Simulation summary

Formula  Space group  Functional  Result
yttrium oxide Y$_6$O  Pnma  DFT (r2SCAN)  mean net atomic charge of Y from Bader analysis 0.30 e; mean net atomic charge of O from Bader analysis -1.60 e
Cu$_3$TiCl$_2$F$_6$  P-1  r2SCAN+U  mean net atomic charge of Cu from Bader analysis 0.90 e; mean net atomic charge of Ti from Bader analysis 2.59 e; mean net atomic charge of Cl from Bader analysis -0.55 e; mean net atomic charge of F from Bader analysis -0.70 e
Mg2OSe  Pmmn  DFT (r2SCAN)  mean net atomic charge of Mg from Bader analysis 1.72 e; mean net atomic charge of O from Bader analysis -1.76 e; mean net atomic charge of Se from Bader analysis -1.68 e
Ru-Al compound RuAl$_2$  I4/mmm  DFT (r2SCAN)  mean net atomic charge of Ru from Bader analysis -3.25 e; mean net atomic charge of Al from Bader analysis 1.63 e
thulium molybdenum selenide TmMo$_6$Se$_8$  R-3  DFT (r2SCAN)  mean net atomic charge of Tm from Bader analysis 1.95 e; mean net atomic charge of Mo from Bader analysis 0.81 e; mean net atomic charge of Se from Bader analysis -0.85 e
CaIr2Zn3  P6/mmm  DFT (r2SCAN)  mean net atomic charge of Ca from Bader analysis 1.42 e; mean net atomic charge of Ir from Bader analysis -1.10 e; mean net atomic charge of Zn from Bader analysis 0.26 e
SbPO$_2$Cl$_6$  P2$_1$/c  r2SCAN+rVV10  mean net atomic charge of Sb from Bader analysis 2.61 e; mean net atomic charge of P from Bader analysis 3.51 e; mean net atomic charge of O from Bader analysis -1.47 e; mean net atomic charge of Cl from Bader analysis -0.53 e
BaAu4Bi  F-43m  DFT (r2SCAN)  mean net atomic charge of Ba from Bader analysis 1.31 e; mean net atomic charge of Au from Bader analysis -0.35 e; mean net atomic charge of Bi from Bader analysis 0.08 e
BaCuScS3  Cmcm  DFT (r2SCAN)  mean net atomic charge of Ba from Bader analysis 1.48 e; mean net atomic charge of Cu from Bader analysis 0.44 e; mean net atomic charge of Sc from Bader analysis 1.86 e; mean net atomic charge of S from Bader analysis -1.26 e
SrRh$_6$SiSb$_3$  P-6m2  DFT (r2SCAN)  mean net atomic charge of Sr from Bader analysis 1.34 e; mean net atomic charge of Rh from Bader analysis -0.46 e; mean net atomic charge of Si from Bader analysis 0.80 e; mean net atomic charge of Sb from Bader analysis 0.21 e
Nb-W-Ga compound Nb$_6$WGa  Pm-3  DFT (r2SCAN)  mean net atomic charge of Nb from Bader analysis 0.38 e; mean net atomic charge of W from Bader analysis -1.26 e; mean net atomic charge of Ga from Bader analysis -1.00 e
Ti$_3$CBi  Cmcm  DFT (r2SCAN)  mean net atomic charge of Ti from Bader analysis 1.20 e; mean net atomic charge of C from Bader analysis -2.25 e; mean net atomic charge of Bi from Bader analysis -1.35 e
Pd2Ag5Au5  C2/m  DFT (r2SCAN)  mean net atomic charge of Pd from Bader analysis -0.05 e; mean net atomic charge of Ag from Bader analysis 0.22 e; mean net atomic charge of Au from Bader analysis -0.20 e
Sm2O2(CN2)  P-3m1  DFT (r2SCAN)  mean net atomic charge of Sm from Bader analysis 2.18 e; mean net atomic charge of C from Bader analysis 1.74 e; mean net atomic charge of O from Bader analysis -1.40 e; mean net atomic charge of N from Bader analysis -1.65 e
Rh-Pd-Pt compound RhPd$_6$Pt  P4/mmm  DFT (r2SCAN)  mean net atomic charge of Rh from Bader analysis 0.13 e; mean net atomic charge of Pd from Bader analysis 0.02 e; mean net atomic charge of Pt from Bader analysis -0.25 e
HfCrMn  Imma  DFT (r2SCAN)  mean net atomic charge of Hf from Bader analysis 1.15 e; mean net atomic charge of Cr from Bader analysis -0.39 e; mean net atomic charge of Mn from Bader analysis -0.76 e